DFT results

We ran DFT (r2SCAN) on K2O9U3 in P4mm, No. 99 and found that its theoretical density is 6.72 g cm⁻³ and its cohesive energy Ec is 6.33 eV/atom.